Computed values

Task: estimate the r2SCAN+U result for Ba2Cu2F7 (P-1, No. 2).
Answer: closest Cu–F contact distance 1.95 Å and closest Ba–F contact distance 2.54 Å

Q: What does r2SCAN with the gap of G0W0@r2SCAN, with independent particles give for 3C-SiC (F-43m) (gap: G0W0, wavelength: 193, period: 100, width: 30, height: 150)?
A: The Re(ñ) of the film at 193 nm is 3.61 and the film extinction coefficient at 193 nm is 0.35.

Q: What does PBEsol give for Na2TaNbO6 (R3, No. 146)?
A: The arithmetic mean of the Voigt and Reuss shear moduli is 65.90 GPa, the VRH Young's modulus is 168.4 GPa, the highest zone-center phonon frequency of the computed cell is 919.9 1/cm, the energy of mixing ΔE_mix (reference states: NaTaO3 and NaNbO3, both in space group R3c) is 1.981 meV per atom, the isotropic Poisson ratio (VRH) is 0.278 and the longitudinal wave velocity of the polycrystalline aggregate is 6.068 km s⁻¹.

Q: What does r2SCAN+rVV10 give for CuIBr3 (P-1)?
A: The formation energy relative to the convex hull is 70 meV per atom, the crystal binding energy relative to isolated atoms is 2.22 eV per atom, the mass density is 4.44 g/cm3 and the formation energy with SOC is -0.214 eV per atom.